Computed values

lutetium scandium vanadium oxide LuScV2O8 [I-4m2, #119] by PBEsol → wavenumber of the lowest-lying optical phonon at the Brillouin zone centre (negative if imaginary) 92.11 1/cm, direction-averaged optical dielectric constant 4.800, zero-frequency electronic refractive index (directional average) 2.191, birefringence (ne − no) 0.210
Ba-Sr-Cu compound Ba2Sr2Cu [P4/mmm, #123] by PET-OMat-S (machine-learned potential) → wavenumber of the lowest-lying optical phonon at the Brillouin zone centre (negative if imaginary) 33.70 1/cm
ZrSn2S4Se2 [P3m1, #156], ε_[11-20] = -1.5%, uniaxial by rVV10 → wavenumber of the lowest-lying optical phonon at the Brillouin zone centre (negative if imaginary) 21.03 1/cm
TiWGeSi3 [C2] by PBEsol → wavenumber of the lowest-lying optical phonon at the Brillouin zone centre (negative if imaginary) 144.9 1/cm, λe-ph 0.366, electron mean free path λ (300 K) 7.151 nm
YScInN3 [Imm2] by PET-OMat-S (machine-learned potential) → wavenumber of the lowest-lying optical phonon at the Brillouin zone centre (negative if imaginary) 116.1 1/cm
LaGaSe2 [P21], +3% biaxial strain in the (001) plane, other dimensions held by HSE06 → wavenumber of the lowest-lying optical phonon at the Brillouin zone centre (negative if imaginary) 54.89 1/cm
strontium manganese antimonide SrMn2Sb2 [P-3m1, #164] by PBEsol (remark: not the ground state) → wavenumber of the lowest-lying optical phonon at the Brillouin zone centre (negative if imaginary) 30.60 1/cm
Ti-Nb-Ni-Pd compound Ti6Nb3NiPd2 [Cmmm, #65] by r²SCAN → wavenumber of the lowest-lying optical phonon at the Brillouin zone centre (negative if imaginary) 81.69 1/cm